formula	space group	case	functional	result
BaCr(PO₄)₂	P3̄	-	r2SCAN+U	shear modulus G 34.4 GPa; elastic modulus 86.6 GPa; Poisson's coefficient ν 0.26; density ρ 4.09 g cm⁻³; bulk modulus (K) 59.6 GPa; universal anisotropy index (5G_V/G_R + K_V/K_R − 6) 1.0
Sc₃Ni₇B₂	C2/m	neutral N interstitial, 36 atoms per supercell	r2SCAN	greatest distance moved by any host atom 0.339 Å
monoclinic Mg₂NiH₄	-	at a temperature of 300 K	r2SCAN	lattice thermal conductivity κ_L in the a direction 2.5 W/(m·K); κ_L along b 3.2 W/(m·K); c-axis lattice thermal conductivity 3.9 W/(m·K)
Ni₆SiGe	Fm3̄m	(1+1) SL	SCAN+rVV10	average DOS within approximately ±0.4 eV of the Fermi level 0.618 states/eV per atom
Pnma TlAgTe(100) on C2/m As2Te3(100)	-	-	r2SCAN+rVV10	interfacial work of separation 0.404 J m⁻²; shortest interatomic distance across the interface 2.98 Å; potential step due to the interface dipole -0.462 eV
BaInSn(101̄4) slab	P6₃/mmc	slab: large	RPBE	O adsorption energy (RPBE) -0.76 eV
LaAuSb₂(100) slab	P4/nmm	LaAuSb₂-terminated, with LaAuSb₂ beneath	r2SCAN+rVV10	azimuthally averaged tensile surface stress 0.2 N/m
cubic Y₂O₃	Ia3̄	Ge–Hf complex (Ge_Y–Hf_Y)	PBE0	(2+/0) thermodynamic transition level above the valence band edge 3.70 eV; (0/−) thermodynamic transition level above the valence band edge 5.18 eV; (−/2−) thermodynamic transition level above the valence band edge 5.48 eV
Y₃Ni₂Sn₇	Cmmm	-	r2SCAN	electronic density of states at the Fermi level N(E_F) 0.30 per eV per atom
FeIr4Al3	P4/mmm	-	r2SCAN	density ρ 14 g cm⁻³
Ba4LaSn3O12	Im-3m	-	r2SCAN	nearest-neighbour bond length d(Sn–O) 1.97 Å; nearest-neighbour bond length d(La–O) 2.30 Å; nearest-neighbour bond length d(Ba–O) 3.02 Å
B2PSb	R3m	+4.5% biaxial strain in the (11-20) plane	PET-OMat-S (machine-learned potential)	E_strain 51.76 meV atom⁻¹; average in-plane stress (tensile positive) 11.36 GPa